orthorhombic Sc$_2$PtAu (Amm2) by DFT (r2SCAN) -> N_3d(E$_F$) of Sc in states/(eV·Sc atom) 0.77, N_5d(E$_F$) of Pt in states/(eV·Pt atom) 0.096, N_5d(E$_F$) of Au in states/(eV·Au atom) 0.040
L21 Pd$_2$TiIn by DFT (r2SCAN) -> N_4d(E$_F$) of Pd in states/(eV·Pd atom) 0.39, N_3d(E$_F$) of Ti in states/(eV·Ti atom) 1.93, N_5s(E$_F$) of In in states/(eV·In atom) 0.031, N_5p(E$_F$) of In in states/(eV·In atom) 0.43
hexagonal Nd$_5$Zr$_3$Ni$_{16}$As$_{12}$ (P$\bar{6}$2m) by DFT (r2SCAN) -> N_5d(E$_F$) of Nd in states/(eV·Nd atom) 0.28, N_4d(E$_F$) of Zr in states/(eV·Zr atom) 0.67, N_3d(E$_F$) of Ni in states/(eV·Ni atom) 0.65, N_4s(E$_F$) of As in states/(eV·As atom) 0.011, N_4p(E$_F$) of As in states/(eV·As atom) 0.28
orthorhombic La$_2$Mg$_4$NiCu (Amm2) by DFT (r2SCAN) -> N_5d(E$_F$) of La in states/(eV·La atom) 0.93, N_4f(E$_F$) of La in states/(eV·La atom) 0.074, N_3d(E$_F$) of Ni in states/(eV·Ni atom) 0.30, N_3d(E$_F$) of Cu in states/(eV·Cu atom) 0.042
cubic VCo (Pm$\bar{3}$m) by DFT (r2SCAN) -> N_3d(E$_F$) of V in states/(eV·V atom) 0.60, N_3d(E$_F$) of Co in states/(eV·Co atom) 0.12
orthorhombic Mg$_2$HfZn$_6$ (Immm) by DFT (r2SCAN) -> N_5d(E$_F$) of Hf in states/(eV·Hf atom) 1.13, N_3d(E$_F$) of Zn in states/(eV·Zn atom) 0.009
Y6C2Bi3 (I4/mmm) by r2SCAN+rVV10 -> N_4d(E$_F$) of Y in states/(eV·Y atom) 0.47, N_2p(E$_F$) of C in states/(eV·C atom) 0.084, N_6s(E$_F$) of Bi in states/(eV·Bi atom) 0.007, N_6p(E$_F$) of Bi in states/(eV·Bi atom) 0.088
Sr2Ag6P5 (I4/mmm) by DFT (r2SCAN) -> N_4d(E$_F$) of Sr in states/(eV·Sr atom) 0.068, N_4d(E$_F$) of Ag in states/(eV·Ag atom) 0.064, N_3p(E$_F$) of P in states/(eV·P atom) 0.32
La2CuZn3 (Pmm2) by DFT (r2SCAN) -> N_5d(E$_F$) of La in states/(eV·La atom) 1.22, N_4f(E$_F$) of La in states/(eV·La atom) 0.14, N_3d(E$_F$) of Cu in states/(eV·Cu atom) 0.069, N_3d(E$_F$) of Zn in states/(eV·Zn atom) 0.010
TaAg2Au8 (Immm) by DFT (r2SCAN) -> N_5d(E$_F$) of Ta in states/(eV·Ta atom) 1.53, N_4d(E$_F$) of Ag in states/(eV·Ag atom) 0.043, N_5d(E$_F$) of Au in states/(eV·Au atom) 0.10
orthorhombic Y$_2$ScRu (Imm2) by DFT (r2SCAN) -> N_4d(E$_F$) of Y in states/(eV·Y atom) 0.88, N_3d(E$_F$) of Sc in states/(eV·Sc atom) 0.91, N_4d(E$_F$) of Ru in states/(eV·Ru atom) 0.26
monoclinic PtGe (C2/m) by DFT (r2SCAN) -> N_5d(E$_F$) of Pt in states/(eV·Pt atom) 0.24, N_4s(E$_F$) of Ge in states/(eV·Ge atom) 0.065, N_4p(E$_F$) of Ge in states/(eV·Ge atom) 0.27
tetragonal Mg$_2$Rh$_5$CuSi$_2$ (P4/mbm) by DFT (r2SCAN) -> N_4d(E$_F$) of Rh in states/(eV·Rh atom) 0.51, N_3d(E$_F$) of Cu in states/(eV·Cu atom) 0.25, N_3p(E$_F$) of Si in states/(eV·Si atom) 0.24
hexagonal SrPtZn$_4$ (P$\bar{6}$m2) by DFT (r2SCAN) -> N_4d(E$_F$) of Sr in states/(eV·Sr atom) 0.91, N_5d(E$_F$) of Pt in states/(eV·Pt atom) 0.34, N_3d(E$_F$) of Zn in states/(eV·Zn atom) 0.011
monoclinic FeCoPd$_3$ (P2$_1$/m) by DFT (r2SCAN) -> N_3d(E$_F$) of Fe in states/(eV·Fe atom) 0.59, N_3d(E$_F$) of Co in states/(eV·Co atom) 0.87, N_4d(E$_F$) of Pd in states/(eV·Pd atom) 0.30
orthorhombic Gd$_2$B$_3$C$_2$ (Cmmm) by DFT (r2SCAN) -> N_5d(E$_F$) of Gd in states/(eV·Gd atom) 0.39, N_4f(E$_F$) of Gd in states/(eV·Gd atom) 0.035, N_2p(E$_F$) of B in states/(eV·B atom) 0.12, N_2p(E$_F$) of C in states/(eV·C atom) 0.14